First-principles data

| Formula | Space group | Case | Method | Remark | Result |
|---|---|---|---|---|---|
| Al1 Ru6 Ti5 | Immm | - | DFT (r2SCAN) | - | absorption of a small sphere in water (400 to 700 nm) 6.5 μm²/μm³; absorption of a small sphere in water (700 to 1350 nm) 1.8 μm²/μm³ |
| orthorhombic barium lead oxide | - | - | DFT (r2SCAN) | - | field gradient Vzz (Ba) -5.16 ×10²¹ V/m²; field gradient's asymmetry (Ba) 0.64; quadrupole coupling size (Ba) 29.4 MHz; highest NQR line (Ba) 15.7 MHz; field gradient Vzz (Pb) -1.74 ×10²¹ V/m²; field gradient's asymmetry (Pb) 0.98 |
| indium monophosphide | - | pair made of a phosphorus-on-indium antisite and a vacancy on the indium sublattice | hybrid DFT (HSE06) | P_In–v_In(+1) can rearrange into a lower defect; P_In–v_In can rearrange into a lower defect | transition level above valence band (+1/0) 0.26 eV; transition level below conduction band (+1/0) 1.09 eV |
| Nb4 O9 Sr2 Ta1 | P4/mmm | - | DFT (r2SCAN) | - | electrons per atom (filled shells, Ta 5d) 2.6; band centre from the Fermi level (filled shells, Ta 5d) -6.68 eV; electrons per atom (filled shells, Nb 4d) 3.5; band centre from the Fermi level (filled shells, Nb 4d) -3.80 eV; electrons per atom (filled shells, O 2p) 5.0; band centre from the Fermi level (filled shells, O 2p) -6.25 eV |
| Co2 Ge2 Y1(116) surface | I4/mmm | - | DFT (r2SCAN) | - | surface energy 1.44 J/m2 |
| Li1 O2 Tb1 | Pnma | - | DFT (r2SCAN) | - | electron density of states mass 1.3 m_e; effective density of conduction states at 300 K 3.6e+19 per cm³; distance to the next conduction band 0.00 eV; hole mass 4.0 m_e; hole density of states mass 12 m_e; effective density of valence states at 300 K 9.9e+20 per cm³ |
| P1 Se1 | C2/m | - | r2SCAN+rVV10 | - | calculated least direct gap 1.66 eV |
| As3 Ge1 P2 Sc6 | C2/m | - | DFT (r2SCAN) | - | unscreened plasma energy of free electrons 2.87 eV; least unscreened plasma energy over polarisations 2.54 eV; lowest plasmon 17.24 eV; sunlight absorbed by an opaque piece 56 %; daylight through a 10 nm film 35 %; width of hyperbolic range 0.00 eV |
| AgHg2AlSe4 | I-42m | - | hybrid DFT (HSE06) | - | calculated band gap 0.99 eV |
| Br1 Cl1 Sn1 | Pnma | - | r2SCAN+rVV10 | - | nearest neighbours (Sn–Cl) 2.64 Å; nearest neighbours (Sn–Br) 2.87 Å |
| crystalline OsTa gate electrode on amorphous HfSiO<sub>4</sub>, interfacial oxygen 4.5 nm⁻² | - | - | DFT (r2SCAN) | a learned potential made the glass | work function of the parted electrode 4.881 eV; unrelaxed work of separation 2.203 J/m² |
| CaFI on HfSSe | - | - | HSE06 with r2SCAN's spin-orbit shift | - | calculated lower sheet's gap 1.41 eV; calculated upper sheet's gap 5.25 eV |
| Al1 Fe4 Ir2 Si1 | P-4m2 | - | DFT (r2SCAN) | - | electrons per atom (filled shells, Fe 3d) 6.8; band centre from the Fermi level (filled shells, Fe 3d) -2.68 eV; electrons per atom (filled shells, Ir 5d) 8.2; band centre from the Fermi level (filled shells, Ir 5d) -3.77 eV; electrons per atom (filled shells, Al 3p) 2.6; band centre from the Fermi level (filled shells, Al 3p) -4.28 eV |
| ScMn2Al5 | I4/mmm | - | DFT-LDA | doubtful: it includes the strain energy of another functional's geometry | formation energy -0.29 eV/atom |
| Mo1 O6 Ti1 Zr1 | Pc | - | r2SCAN+U | - | electrons per atom (filled shells, Zr 4d) 1.7; band centre from the valence band top (filled shells, Zr 4d) -4.65 eV; electrons per atom (filled shells, Ti 3d) 1.8; band centre from the valence band top (filled shells, Ti 3d) -4.54 eV; electrons per atom (filled shells, Mo 4d) 3.7; band centre from the valence band top (filled shells, Mo 4d) -3.80 eV |
| Ag1 Ca3 Pt2 | P4/mmm | - | DFT (r2SCAN) | - | states at the Fermi level per eV per atom of its element (Ca 3d) 0.21; states at the Fermi level per eV per atom of its element (Pt 5d) 0.084; states at the Fermi level per eV per atom of its element (Ag 4d) 0.021 |
| Hf1 Ti2 Zr6 | P6/mmm | - | DFT (r2SCAN) | - | field gradient Vzz (Hf) -4.79 ×10²¹ V/m²; field gradient's asymmetry (Hf) 0.00; quadrupole coupling size (Hf) 390 MHz; highest NQR line (Hf) 83.6 MHz; field gradient Vzz (Zr) -6.21 ×10²¹ V/m²; field gradient's asymmetry (Zr) 0.40 |
| ZrGe2O6 | P-31m | - | WC | - | calculated smallest direct gap 3.677 eV |
| Cr1 S1 Te1 | P3m1 | - | r2SCAN+rVV10 | - | layer thickness between outermost nuclei 3.14 Å; layer strain when freed -0.8 %; layer spacing in the crystal 6.32 Å; shortest contact between layers 3.80 Å |
| ordered GaAs<sub>0.75</sub>P<sub>0.25</sub>(110) surface | P-43m | outermost layer Ga<sub>2</sub>As<sub>2</sub>, subsurface Ga<sub>2</sub>AsP, from the bulk band edges | hybrid DFT (HSE06) | - | surface ionization energy 5.38 eV |
| Nb2CrB2 | P4/mbm | - | r2SCAN with spin–orbit coupling | - | magnetic anisotropy energy -0.061 meV per magnetic atom |
| In2AsP | I-42d | As on In's site | r2SCAN+rVV10 with HSE06 band edges | - | unpaired electrons (charge +2) 0.00; unpaired electrons (charge +1) 1; unpaired electrons (charge 0) 0.00 |
| Ba2 N2 Te1 | C2/m | - | r2SCAN+rVV10 | - | field gradient Vzz (Ba) -8.20 ×10²¹ V/m²; field gradient's asymmetry (Ba) 0.76; quadrupole coupling size (Ba) 46.8 MHz; highest NQR line (Ba) 25.5 MHz; field gradient Vzz (N) -1.42 ×10²¹ V/m²; field gradient's asymmetry (N) 0.13 |
| Sc4Rh2Ag | R-3m | - | DFT (r2SCAN) | - | states at the Fermi level per eV per atom of its element (Sc 3d) 0.64; states at the Fermi level per eV per atom of its element (Rh 4d) 0.13; states at the Fermi level per eV per atom of its element (Ag 4d) 0.056 |
| YIr2O6 | P-31m | - | DFT (r2SCAN) | - | bulk modulus 165 GPa |
| Mn1 Na1 S1 Se1 | Pmmn | - | DFT (r2SCAN) | - | energy above hull 1 meV/atom; cohesive energy 3.52 eV/atom; density 3.87 g/cm³ |
| Mg2 Pd2 Pt3 | C2/m | - | DFT (r2SCAN) | - | field gradient Vzz (Mg) 0.47 ×10²¹ V/m²; field gradient's asymmetry (Mg) 0.60; quadrupole coupling size (Mg) 2.26 MHz; highest NQR line (Mg) 0.640 MHz; field gradient Vzz (Pd) 4.03 ×10²¹ V/m²; field gradient's asymmetry (Pd) 0.18 |
| hexagonal lithium iodate | - | - | DFT (r2SCAN) | signs depend on the cell's orientation | second-harmonic coefficient (d33) -6.89 pm/V; second-harmonic coefficient (d31) -6.51 pm/V |
| Au6 Ba1 Ga2 Ge2 | P-1 | - | DFT (r2SCAN) | - | colour CIELAB (L*) 81; colour CIELAB (a*) -1; colour CIELAB (b*) 4; colour CIELAB (C*) 4 |
| CoPt6Cu | P4/mmm | - | DFT (r2SCAN) | - | states at the Fermi level 0.76 per eV per atom |
| Ir3 Mg3 Si8 | F-43m | - | DFT (r2SCAN) | - | rms displacement along one axis at 0 K (Mg) 0.061 Å; rms displacement along one axis at 0 K (Ir) 0.027 Å; rms displacement along one axis at 0 K (Si) 0.048 Å |
| LaInGa | P3m1 | - | DFT (r2SCAN) | - | shear modulus 44.1 GPa; Young's modulus 106 GPa; Poisson ratio 0.21; density 6.64 g/cm³; hydrostatic bulk modulus 58.6 GPa; universal anisotropy index 0.45 |